First-principles data

compound & symmetry & theory & cell volume [Å³] & number of atoms in the cell \\
\hline
ZnInSnN3 & Cm & r²SCANh & 168.7 & 12 \\
Bi₂CuSbS₅ & Cmc2₁, no. 36 & r2SCAN & 847.8 & 36 \\